Compound & Space group & Case & Functional & Remark & Result \\
\hline
SnMgBaSb₂ & Cmc2₁, no. 36 & valence-band holes & HSE06 with spin–orbit coupling & - & maximum PF/τ at 300 K 0.12 ×10¹⁰ W/(m K² s); maximum PF/τ at 600 K 1.4 ×10¹⁰ W/(m K² s); maximum PF/τ at 900 K 4.6 ×10¹⁰ W/(m K² s) \\
RbAsS₃ & P2₁, no. 4 & - & r2SCAN+rVV10 & - & distance to the convex hull 0.0 meV atom⁻¹; cohesive energy E_c 3.27 eV atom⁻¹; mass per unit volume 3.11 g/cm³ \\
HgAg₂GeSe₂Te₂ & Fmm2, no. 42 & -3% [100] uniaxial strain & LDA & - & cell volume per atom 28 Å³/atom \\
film of TiTe₂(0001) on AlP(110) & - & - & r2SCAN+rVV10 & this method failed a lab check: work of separation & W_sep 0.24 J m-2 \\
Co55Al18Sc5B22 amorphous alloy & - & - & r2SCAN & a learned potential made the glass & dens. 6.58 g/cm³ \\
film of CoSi₂(111) on hexagonal C(0001) & - & - & r2SCAN+rVV10 & - & W_sep 0.381 J m-2; minimum interfacial distance 3.62 Å; contact potential difference (CPD) 0.923 eV \\
glassy gallium-germanium-tellurium (30 at.% Ga, 10 at.% Ge and 60 at.% Te) & - & - & r2SCAN+rVV10 & a learned potential made the glass & mass density ρ_m 5.327 g/cm³; Young's modulus (Y) 27.0 GPa; average atomic coordination 3.12; average bond distance 2.681 Å; energy of formation ΔE_f -0.207 eV atom⁻¹ \\
CuGeAsS & R3m & holes & r2SCAN with spin–orbit coupling & The undoped crystal's own electrons and holes change the coefficient by 10 μV/K or more up to 10²⁰ per cm³ at 300 K, up to 10²⁰ at 600 K and up to 10²¹ at 900 K, and the second set's often at heavier doping and lower temperature too. Those values, of which some even have their sign reversed, hang on the overlap, and on giving electrons and holes the same relaxation time. r2SCAN can close a real gap. HSE06 gives these bands a gap of 0.40 eV & S at carrier concentration 1e+18 cm⁻³ and T = 300 K -68 uV/K; S at carrier concentration 1e+19 cm⁻³ and T = 300 K -51 uV/K; S at carrier concentration 1e+20 cm⁻³ and T = 300 K 83 uV/K; S at carrier concentration 1e+21 cm⁻³ and T = 300 K 38 uV/K \\